Computed values

r2SCAN+rVV10 run on trigonal Cr2MoSe4Te2 (space group P3m1), pressure: 4.5 GPa (remark: not the ground state; doubtful) finished: lattice parameter along the a axis = 3.263 Å, cell length c = 19.44 Å, mass per unit volume = 7.145 g/cm3, mean nearest-neighbour distance = 2.505 Å, shortest center-to-vertex distance in the Se coordination polyhedron = 2.420 Å, longest Se–X distance (X = first-shell neighbor) = 2.422 Å
r2SCAN run on monoclinic MgCd3SSe3 (space group Cm), substitutional gallium impurity at the magnesium site (Ga_Mg), 1/4 substitution finished: lattice parameter along the a axis = 15.73 Å, b-axis length = 4.265 Å, cell length c = 7.398 Å, ⟨d⟩ from the doped site to its 4 NNs = 2.520 Å, relative change in volume per atom = 0.361 %